{"compound": "Y3Ni6N", "space_group": "C2/m", "method": "r²SCAN", "remark": "the magnetic order is undecided", "max. atomic moment [μB]": 0.51, "saturation magnetisation μ_0M_s [T]": 0.15, "abs((N_↑ − N_↓)/(N_↑ + N_↓)) at EF [%]": 38, "magnetic energy difference ΔE = E_other − EFM (lowest-energy other order) [meV per magnetic atom]": 0.0}
{"compound": "SmNpO4", "space_group": "R-3m, #166", "method": "r²SCAN", "remark": "4f moments left out", "max. atomic moment [μB]": 1.81, "saturation magnetisation μ_0M_s [T]": 0.30}